{"compound": "barium iodide (BaI2)", "space_group": "No. 164", "method": "r2SCAN+rVV10", "density [g/cm³]": 4.23, "cohesive energy [eV/atom]": 3.70, "experimental value": "BaI2 (C23, Pnma): density 5.15 g/cm³; BaI2 (Pnma): cohesive energy 244.8 kcal/mol (298 K)"}
{"compound": "lead iodide (PbI2)", "space_group": "No. 164", "method": "r2SCAN+rVV10", "density [g/cm³]": 6.01, "energy above competing phases [meV/atom]": -732, "cohesive energy [eV/atom]": 2.74, "experimental value": "PbI2 (2H, P-3m1): density 6.16 g/cm³"}
{"compound": "Sr2MnOF5", "space_group": "No. 12", "method": "r2SCAN+U", "density [g/cm³]": 4.42, "energy above competing phases [meV/atom]": 48}
{"compound": "BaCu2HfSe4", "space_group": "C2/m", "method": "r2SCAN+rVV10", "density [g/cm³]": 6.79, "energy above competing phases [meV/atom]": 2, "cohesive energy [eV/atom]": 4.77}
{"compound": "ordered Mg0.8Zn0.2PtGe", "space_group": "No. 82", "method": "DFT-PBEsol", "density [g/cm³]": 9.22, "states at Fermi level [per eV per atom]": 0.45}
{"compound": "CuI2", "space_group": "P-3m1", "method": "r2SCAN+rVV10", "density [g/cm³]": 6.03, "cohesive energy [eV/atom]": 2.44, "states at Fermi level [per eV per atom]": 0.84}
{"compound": "U3Ni20B6", "space_group": "No. 225", "method": "DFT-r2SCAN", "density [g/cm³]": 10.55, "cohesive energy [eV/atom]": 5.36, "states at Fermi level [per eV per atom]": 0.70}
{"compound": "TaS3", "space_group": "P-1", "method": "r2SCAN+rVV10", "density [g/cm³]": 6.06, "energy above competing phases [meV/atom]": 75, "cohesive energy [eV/atom]": 5.28, "experimental value": "TaS3 (phase not stated): density 5.959 g/cm³ (x-ray)"}